DFT results

Ca3SeO6 (No. 148)
functional: HSE06+BSE
Eb^exc of the direct-exciton ground state: 1.667 eV
spectral position of the lowest-energy bright exciton: 4.211 eV
refractive index at λ = 589 nm from the Bethe–Salpeter equation: 1.952

BaMgB2O5 (C2), +0.5% biaxial strain in the (100) plane
functional: HSE06+BSE
Eb^exc of the direct-exciton ground state: 0.909 eV
spectral position of the lowest-energy bright exciton: 5.493 eV
refractive index at λ = 589 nm from the Bethe–Salpeter equation: 1.744

n-decane (C10H22), pressurized to 1.5 GPa
functional: HSE06+BSE
Eb^exc of the direct-exciton ground state: 1.553 eV
spectral position of the lowest-energy bright exciton: 7.125 eV
refractive index at λ = 589 nm from the Bethe–Salpeter equation: 1.748

GeClBr (No. 62)
functional: HSE06+BSE
Eb^exc of the direct-exciton ground state: 0.510 eV
refractive index at λ = 589 nm from the Bethe–Salpeter equation: 2.543

MgNiO2 (No. 47)
functional: HSE06+BSE
Eb^exc of the direct-exciton ground state: 3.424 eV

alpha-V2O5 (No. 59)
functional: HSE06+BSE
Eb^exc of the direct-exciton ground state: 1.208 eV
spectral position of the lowest-energy bright exciton: 3.000 eV

anhydrite (CaSO4)
functional: HSE06+BSE
Eb^exc of the direct-exciton ground state: 1.655 eV
spectral position of the lowest-energy bright exciton: 7.186 eV
refractive index at λ = 589 nm from the Bethe–Salpeter equation: 1.715
experiment: refractive index = 1.57 (anhydrite)

KBe2BO3F2 (R32), -0.75% biaxial strain in the (10-10) plane
functional: HSE06+BSE
Eb^exc of the direct-exciton ground state: 1.345 eV
refractive index at λ = 589 nm from the Bethe–Salpeter equation: 1.556
experiment: unstrained KBe2BO3F2 (R32): refractive index = 1.41 (at 400 nm, along c)